Calculated properties

LaNi3Ga2 in P6/mmm was studied in r2SCAN, where its colour CIELAB (L*) equals 79, its colour CIELAB (a*) equals 2, its colour CIELAB (b*) equals 7 and its colour CIELAB (C*) equals 7.
Within r²SCAN+U+rVV10, Fe3O4(OH)·2H2O in Cc is found to have a formation energy of -1.35 eV per atom.
Within r2SCAN, CaIr2ZnSi in P4/nmm is found to have a bulk modulus of 151 GPa.
Within r²SCAN+rVV10, vanadia in Pnma (at 300 K) is found to have a median speed (heat carriers along the worst direction) of 1.8 km/s and a median lifetime (heat carriers along the worst direction) of 13 ps.
Ba1 Cu2 Fe1 S4 in I4̄2m was studied in SevenNet-0 (machine-learned potential), where its volume equals 21.2 Å³ per atom.
C49 zirconium disilicide (at 6 GPa) was studied in PBEsol, where its density of states within about 0.2 eV of the Fermi level equals 0.202 states/eV per atom.
Within r2SCAN, Al1 Au1 Ga1 Sc1 in Pmmm is found to have a width of hyperbolic range of 0.00 eV and a mean interband ε2 from 800 to 2500 nm of 30.
Within MACE-MPA-0 (machine-learned potential), Ga2 Se1 Si1 in Cm is found to have a volume of 23.6 Å³ per atom.
Within r2SCAN, a C2 Sm2 Te1(311̄) slab in C2/c is found to have a work function of 3.15 eV.
Co2 Ga1 La1 in R3̄m was studied in r²SCAN + SOC, where its magnetic anisotropy constant equals -1.19 MJ/m³ and its magnetic anisotropy energy equals -0.29 meV per magnetic atom.
Within EV93, the (010) surface of Cd3ZnS3Te in Cm (10.3 Å film) is found to have a surface electron affinity of 3.36 eV.
La1 N1 Rh1 Si1 in P4/nmm was studied in r2SCAN, where its resistivity from phonons at 300 K (in the basal plane) equals 42.63 μΩ cm, its resistivity from phonons at 300 K (along c) equals 34.54 μΩ cm, its electron-phonon coupling constant λ equals 0.597 and its electrons' mean free path at 300 K equals 4.687 nm.